Calculations on tetragonal Cd₃ZnTe₄ (No. 121) with HSE06+D3 yield a magnetic moment per formula unit of 0.00 μB.
With r²SCAN, we obtain for HgMo₆S₈ Chevrel phase a total magnetic moment of 0.00 μB per formula unit.